Q: What does B1WC give for KLiRbIrH6 (F-43m)?
A: The cell volume V is 553.3 Å³, the number of atoms in the cell is 40 and the volume per atom is 13.83 Å³.

Q: What does DFT (r2SCAN) give for GaNiGe (No. 216)?
A: The cell volume V is 177.8 Å³, the number of formula units Z is 4 and the volume per atom is 14.82 Å³.

Task: estimate the DFT (r2SCAN) result for CrMgRbF6 (No. 149).
Answer: cell volume V 144.2 Å³ and number of formula units Z 1

Q: What does DFT (PBEsol) give for Hf2Zr2GeSi (C2)?
A: The cell volume V is 225.8 Å³ and the number of formula units Z is 2.

Q: What does DFT (PBEsol) give for PdRb2Te2 (No. 71)?
A: The cell volume V (Z = 2) is 342.2 Å³.

Q: What does DFT (PBEsol) give for CuInBaS3 (No. 63)?
A: The cell volume V (24 atoms) is 513.4 Å³.

Q: What does PET-OMat-S (machine-learned potential) give for Ni3Pt5Fe2 (No. 12)?
A: The cell volume V (20 atoms) is 264.1 Å³ and the volume per atom is 13.20 Å³.

Task: estimate the PET-OMat-S (machine-learned potential) result for ScCuO2 (No. 166).
Answer: cell volume V (hexagonal axes, 12 atoms) 132.7 Å³ and volume per atom 11.06 Å³

Q: What does r2SCAN+D3(BJ)-ATM give for Ge2SSe3 (No. 5)?
A: The cell volume V is 316.1 Å³, the number of formula units Z is 2 and the volume per atom is 26.34 Å³.

Q: What does SCAN+rVV10 give for Ga3AlSe2S2 (No. 6)?
A: The cell volume V is 185.6 Å³, the number of formula units Z is 1 and the volume per atom is 23.20 Å³.

Q: What does CHGNet 0.3.0 (machine-learned potential) give for Ti3C2O (C2/m)?
A: The cell volume V is 244.5 Å³ and the number of formula units Z is 4.

Q: What does PET-MAD-S 1.6 (machine-learned potential) give for LiGeSi (R3m)?
A: The cell volume V (hexagonal axes) is 174.7 Å³ and the number of atoms in the cell is 9.

Task: estimate the DFT (r2SCAN) result for BaV2Sb2 (Pnma).
Answer: cell volume V 571.4 Å³ and number of formula units Z 4

Task: estimate the r2SCAN+rVV10 result for La2RhAs2 (P63/mmc).
Answer: cell volume V (10 atoms) 247.8 Å³

Task: estimate the DFT (PBEsol) result for AlGa2In2Sb5 (No. 119).
Answer: cell volume V 619.9 Å³, number of atoms in the cell 20 and volume per atom 31.00 Å³

Task: estimate the DFT (PBEsol) result for Mg5PdAg4 (P4/mmm).
Answer: cell volume V 172.4 Å³ and number of formula units Z 1

Q: What does DFT (r2SCAN) give for Ru3NiCe2Si4 (No. 115)?
A: The cell volume V (10 atoms) is 167.8 Å³.

Task: estimate the PET-OMat-S (machine-learned potential) result for Zr3GeO8 (I-42m).
Answer: cell volume V (24 atoms) 269.8 Å³

Task: estimate the MACE-MPA-0 (machine-learned potential) result for NbWAl6 (Cmmm).
Answer: cell volume V (Z = 2) 237.8 Å³ and volume per atom 14.87 Å³

Q: What does DFT-LDA give for HfRb4S4 (No. 121) (remark: doubtful: it relaxed to a cell whose proportions differ from the given one's by over 8%)?
A: The cell volume V (18 atoms) is 693.8 Å³.

Q: What does TM give for WS3 (Pm-3m)?
A: The cell volume V (Z = 1) is 101.4 Å³.

Task: estimate the DFT (PBEsol) result for Sc5As4S (No. 87).
Answer: cell volume V 385.3 Å³, number of atoms in the cell 20 and volume per atom 19.26 Å³

Task: estimate the DFT (r2SCAN) result for Zn4BiKO7 (No. 186).
Answer: cell volume V 343.2 Å³, number of atoms in the cell 26 and volume per atom 13.20 Å³

Task: estimate the HSEsol result for Rh2S3 (No. 60).
Answer: cell volume V 302.0 Å³ and number of atoms in the cell 20